Calculated properties

According to r²SCAN, the La-Pd-Au compound LaPd₂Au₁₀ in Fmmm has a nearest-neighbour bond length d(Pd–Au) of 2.71 Å, a nearest-neighbour spacing d(Au–Au) of 2.78 Å and a nearest-neighbour bond length d(La–Au) of 3.20 Å.

According to GGA-PBEsol, LiHfIrPb in F-43m has a lowest optical phonon frequency at Γ (imaginary shown as negative) of 133.4 cm-1 and an optical anisotropy Δn (ne − no) of 0.000.

According to r²SCAN, the Mg-Ir-Pd-Ga compound MgIrPdGa in Pmmm has a density of states at the Fermi level of 0.28 per eV per atom.

At the r2SCAN, with independent particles level, Pr2ZnSb4 in P-4m2 shows a 365 nm k value of the film of 2.59 and a refractive index n of the film at 365 nm of 2.99.

At the PET-OMat-S (machine-learned potential) level, strontium nickel antimonide (SrNi₂Sb₂) in P4/nmm shows a cell volume per atom of 20.9 Å3/atom.

According to r2SCAN+rVV10 shifted to the HSE06 gap, SrBaTeSe in R3m has a refractive index in the long-wavelength limit of 2.27, a high-frequency dielectric constant of 5.16, a real refractive index (589 nm) of 2.43, a long-wavelength Δn of 0.009, a birefringence at 589 nm of 0.008 and a threshold energy for direct absorption of 1 per micrometer of 2.96 eV.

At the PET-OMat-S (machine-learned potential) level, copper molybdate-III in P1̄ (-3% biaxial strain in the (010) plane) (remark: not the ground state) shows a lowest optical phonon frequency at Γ (imaginary shown as negative) of 99.14 cm-1.

At the r2SCAN+rVV10 level, indium bismuth telluride (In₂BiTe) in R3̄m shows a R at λ = 450 nm of 59 %, a R at λ = 550 nm of 71 %, a R at λ = 633 nm of 64 % and a R at λ = 650 nm of 63 %.

At the r²SCAN level, lanthanum manganese rhodium antimonide (La₂MnRh₃Sb₄) in P4̄m2 shows a calculated band-gap energy of 0.00 eV.

According to r2SCAN+SOC, MoLuO₄Br in P1̄ (+1.6% uniaxial strain along [001]) has a calculated band-gap energy of 2.48 eV.

According to r²SCAN, UNa₂TeO₇ in Ama2 has a largest effective transverse piezoelectric coefficient of a clamped film of 0.19 C m⁻² and a maximum thin-film energy harvesting figure of merit of 0.32 GPa.

According to r2SCAN+rVV10, B1 lanthanum bismuthide has a ħω_p of 1.03 eV, a r.m.s. Fermi speed of 4.28 ×10⁵ m/s and a ρ·λ of 209 ×10⁻¹⁶ Ω m².

According to r²SCAN, K2CoPt2S4 in C2/m has a mean local plus induced spin moment per Co atom of 1 μB.

According to r²SCAN, yttrium zirconium nitride (Y₅ZrN₄) in C2/m has a net magnetization of 0.00 Bohr magnetons per atom.

At the r2SCAN+rVV10 level, CsDyZnSe3 in Cmcm (at 300 K) shows a phonon thermal conductivity in the a direction inside one 100 nm grain of 2.0 W/(m K), a lattice thermal conductivity along the b axis within a single 100 nm grain of 0.51 W/(m K) and a lattice thermal conductivity along the c axis within a single 100 nm grain of 1.1 W/(m K).

At the r²SCAN level, IrGaScFeO₆ in P31m shows a maximum magnetic moment on an individual atom of 3.59 μB, a magnetisation μ0M of 0.00 T and an energy of the lowest non-ferromagnetic order relative to the ferromagnetic state of -271 meV per magnetic atom.